## NbPdGe (No. 62)
r2SCAN results
color coordinate L*: 78
a*: -3
CIELAB yellow-blue coordinate b*: 5
CIE 1976 a,b chroma: 6

## Ba2Sr3In4 (No. 164)
r2SCAN results
color coordinate L*: 80
a*: -2
CIELAB yellow-blue coordinate b*: 6
CIE 1976 a,b chroma: 7

## Fe3Al2Si4 (No. 63)
r2SCAN results
color coordinate L*: 71
a*: 0.00
CIELAB yellow-blue coordinate b*: -1
CIE 1976 a,b chroma: 1

## Hf6NbAl5 (Cmmm)
r2SCAN results
color coordinate L*: 79
a*: 2
CIELAB yellow-blue coordinate b*: 0.00
CIE 1976 a,b chroma: 2

## MgNiB4 (No. 65)
r2SCAN results
color coordinate L*: 70
a*: -1
CIELAB yellow-blue coordinate b*: 1
CIE 1976 a,b chroma: 2

## La3ScSb5 (P63/mcm)
r2SCAN+rVV10 results
color coordinate L*: 74
a*: 1
CIELAB yellow-blue coordinate b*: -1
CIE 1976 a,b chroma: 1

## LaRhSn (C2/m)
r2SCAN results
color coordinate L*: 74
a*: -1
CIELAB yellow-blue coordinate b*: 3
CIE 1976 a,b chroma: 3

## SrAlSn3 (C2/m)
r2SCAN results
color coordinate L*: 84
a*: 0.00
CIELAB yellow-blue coordinate b*: -1
CIE 1976 a,b chroma: 1